DFT results

HSE06+D3 gives La2GeBr2 (R-3m) a volume of the unit cell (hexagonal axes, 15 atoms) of 478.9 Å³. SevenNet-0 (machine-learned potential) predicts that PuOs2 (Fd-3m) has a volume of the unit cell of 415.0 Å³ and a number of atoms in the cell of 24. HISS predicts that tetragonal Al₃PdSr (I4mm, no. 107) has a unit cell volume of 208.5 Å³ and a number of formula units Z of 2. rev-vdW-DF2 predicts that monoclinic Cl₄Hf₂S₃Te (Cm, no. 8) has a unit-cell volume (20 atoms) of 481.2 Å³ and a volume per atom of 24.06 Å³. r²SCAN predicts that cubic BiLiNi (F-43m, no. 216) has a unit-cell volume (12 atoms) of 220.7 Å³. r²SCAN gives orthorhombic CN₃Nb₄ (Cmmm, no. 65) a cell volume V (16 atoms) of 174.6 Å³ and a volume per atom of 10.91 Å³. r²SCAN+rVV10 predicts that monoclinic BiIrO₅Y (P2₁/c, no. 14) has a cell volume (32 atoms) of 417.9 Å³. GGA-PBEsol predicts that tetragonal PdSi₂ (I4/mcm, no. 140) has a unit cell volume (Z = 4) of 176.1 Å³. GGA-PBEsol predicts that SrPdSn (P-62m) has a unit cell volume of 213.3 Å³ and a number of atoms in the cell of 9. r²SCAN+U gives triclinic Cr₂GeO₁₃Sb₄ (P-1, no. 2) a unit cell volume of 470.8 Å³, a number of formula units Z of 2 and a volume per atom of 11.77 Å³. GGA-PBEsol predicts that hexagonal Au₂Co₂CuSb (P-6m2, no. 187) has a conventional cell volume of 88.16 Å³, a number of atoms in the cell of 6 and a volume per atom of 14.69 Å³. GGA-PBEsol gives tetragonal Au₄CaPt₂ (I4/mmm, no. 139) a unit-cell volume (14 atoms) of 253.5 Å³ and a volume per atom of 18.11 Å³. SevenNet-l3i5 (machine-learned potential) gives tetragonal Ba₆GeO₂Si (P4/mmm, no. 123) a unit cell volume (10 atoms) of 323.8 Å³ and a volume per atom of 32.38 Å³. GGA-PBEsol gives cubic BIr₃Sc (Pm-3m, no. 221) a cell volume V (Z = 1) of 68.90 Å³. MACE-MPA-0 (machine-learned potential) gives tetragonal IrLaSb (I4₁md, no. 109) a volume of the conventional unit cell of 308.1 Å³ and a number of atoms in the cell of 12. TM predicts that orthorhombic CuNiY (Pmma, no. 51) has a volume of the conventional unit cell of 103.9 Å³ and a number of atoms in the cell of 6. r²SCAN gives orthorhombic FNbO₂ (Cmmm, no. 65) a volume of the unit cell (Z = 4) of 269.0 Å³ and a volume per atom of 16.81 Å³. GGA-PBEsol predicts that orthorhombic IO₂PbSb (Cmcm, no. 63) has a volume of the unit cell (20 atoms) of 426.2 Å³. r²SCAN gives orthorhombic Ge₆Na (Cmcm, no. 63) a volume of the unit cell of 623.4 Å³ and a number of formula units Z of 4. MACE-MPA-0 (machine-learned potential) gives trigonal CoCuNi (P3m1, no. 156) a cell volume V of 33.77 Å³, a number of formula units Z of 1 and a volume per atom of 11.26 Å³. GGA-PBEsol predicts that In2Al4P3As3 (P3m1) has a cell volume of 279.0 Å³ and a number of formula units Z of 1. r²SCANh predicts that rhombohedral SSeW (R3m, no. 160) has a cell volume (hexagonal axes) of 182.2 Å³ and a number of atoms in the cell of 9. r²SCAN predicts that orthorhombic InPdZnZr (Imm2, no. 44) has a unit cell volume of 142.1 Å³ and a number of atoms in the cell of 8. r²SCAN+rVV10 predicts that trigonal AlHSnSr (P3m1, no. 156) has a cell volume (Z = 1) of 88.36 Å³ and a volume per atom of 22.09 Å³.